DFT results

Within r2SCAN, quasi-harmonic to first order, ZrY3O in #221 is found to have a mean linear thermal expansion coefficient at 300 K from r2SCAN of 11.32 ×10⁻⁶ K⁻¹, a r²SCAN mean coefficient of linear thermal expansion (CLTE) between 300 and 1000 K of 11.8 ×10⁻⁶ K⁻¹, a thermodynamic Gruneisen parameter γth at T = 300 K from the r2SCAN meta-GGA of 1.35 and a (∂P/∂T)_V at 300 K (r2SCAN) of 2.31 MPa/K. PbCd2As2 in #164 was studied in r2SCAN+rVV10, where its volume equals 25.0 Å3/atom. Within r2SCAN+rVV10, Sr2Ge2Bi in #65 is found to have a modulus of rigidity (G) of 18.0 GPa, a Young's modulus E of 47.6 GPa, a Poisson's ratio of 0.33, a volumetric mass density of 6.17 g cm⁻³, a K of 45.2 GPa and a universal elastic anisotropy index of 2.5. ScLuCCl2 in #10 was studied in optB88-vdW, where its volume equals 19.0 Å3/atom. RuBa2F8 in #12 was studied in HSE06, where its high-frequency dielectric constant ε∞ equals 2.28, its refractive index equals 1.51, its optical anisotropy Δn equals 0.055, its below-bandgap Fresnel reflectance equals 0.041 and its electronic polarizability equals 14.1 Å³ per formula unit. Within r2SCAN, the Au3Mg–amorphous HfO2 interface (remark: a learned potential made the glass) is found to have an electrode work function (WF) after interface cleavage of 3.74 eV and a W_sep (unrelaxed) of 1.64 J/m². Within r2SCAN with HSE06 band edges, a native oxygen interstitial (O_i) in parawollastonite (CaSiO3) in #14 is found to have a zero-phonon transition energy for electron capture by the q = 0 defect of 3.59 eV. Within PBEsol, CuLa2Si in #25 is found to have a formation energy of -0.38 eV per atom. Within r2SCAN+rVV10, the (102) face of HgMg3Te4 in #121 is found to have a surface ionization energy of 5.84 eV. Hg2MgS3 in #9 (ε_[010] = +2.4%, uniaxial) was studied in PBEsol+D3(BJ), where its energy difference ΔE with respect to the unstrained lattice equals 1.541 meV atom⁻¹ and its σ (uniaxial, tension positive) equals 0.868 GPa. WPbS2Se2 in #164 was studied in LDA (VWN), where its average DOS within approximately ±0.2 eV of the Fermi level equals 0.378 states/eV per atom. Manganese on the zinc site (Mn_Zn) in B4 ZnO was studied in r2SCAN with HSE06 band edges, where its number of unpaired electrons (q = +3) equals 2, its number of unpaired electrons (q = +2) equals 3, its number of unpaired electrons (q = +1) equals 4 and its number of unpaired electrons (q = 0) equals 5. Al12Au7La2 in #147 was studied in r2SCAN, where its plasma frequency equals 3.99 eV, its Fermi velocity vF (rms) equals 5.84 ×10⁵ m/s, its resistivity–mean free path product (ρλ) equals 19.1 ×10⁻¹⁶ Ω m², its ωp,min equals 3.44 eV, its largest intraband plasma frequency equals 4.90 eV and its product of bulk resistivity and mean free path (ρ0λ) along the optimal axis equals 13.5 ×10⁻¹⁶ Ω m². Within r2SCAN, In3CuNa4O8 in #12 is found to have a Bader volume averaged over Na sites of 8.1 Å3, a Bader volume averaged over Cu sites of 9.2 Å3, a Bader volume averaged over In sites of 11.9 Å3 and a Bader volume averaged over O sites of 14.6 Å3. Within r2SCAN, Sc6CBi2 in #225 is found to have an imaginary part of the interband dielectric function at 0.5 eV of 69, an imaginary part of the interband dielectric function at 0.75 eV of 37, an imaginary part of the interband dielectric function at 1 eV of 21, an imaginary part of the interband dielectric function at 1.25 eV of 16, an imaginary part of the interband dielectric function at 1.5 eV of 13 and an imaginary part of the interband dielectric function at 2 eV of 10. Within r2SCAN+D3(BJ), Rb3CsP2Br10 in #25 (at a pressure of 1 GPa) is found to have a volume of 33.2 Å3/atom. NpCl4 in #141 was studied in r2SCAN+rVV10 and HSE06, where its high-frequency dielectric constant ε∞ equals 4.12, its ionic contribution to the dielectric constant equals 10.5, its refractive index equals 2.03, its optical anisotropy Δn equals 0.174, its below-bandgap Fresnel reflectance equals 0.115 and its electronic polarizability equals 15.6 Å³ per formula unit. BaAg2SnS2Se2 in C2 (-2% biaxial strain in the (001) plane) was studied in PBEsol, where its lowest q = 0 optical phonon frequency ν_opt (minus sign if imaginary) equals 34.58 cm⁻¹. Tl2WBr4Cl2 in C2/m was studied in r2SCAN+U+rVV10, where its average electron effective mass equals 1.60 mₑ. Within r2SCAN, Sr6Ir(CN2)2N3 in P21212 is found to have a maximum local spin magnetic moment μ_spin within a sphere of 0.68 μB and an energy change from the most favourable altermagnetic order to the most favourable competing order of -29 meV per magnetic atom. Nb3Ru4Ni in I4/mmm was studied in PBEsol, where its lowest q = 0 optical phonon frequency ν_opt (minus sign if imaginary) equals -75.44 cm⁻¹. Cu3Rb2CsAs2 in #166 was studied in r2SCAN+SOC, where its spin-orbit-induced spin splitting in the valence band equals 0.00 meV, its linear-in-k valence-band spin-splitting parameter equals 0.00 eV Å, its magnitude of the conduction-band spin splitting equals 0.00 meV and its SOC-induced spin-splitting parameter α (conduction band) equals 0.00 eV Å. La6Ge2AsSe3 in #12 was studied in r2SCAN+rVV10, where its modulus of rigidity (G) equals 40.1 GPa, its Young's modulus E equals 101 GPa, its Poisson's ratio equals 0.25, its volumetric mass density equals 6.07 g cm⁻³, its K equals 67.4 GPa and its universal elastic anisotropy index equals 1.1. TaSnTiS6 in #146 was studied in LDA, where its average DOS within approximately ±0.2 eV of the Fermi level equals 0.204 states/eV per atom.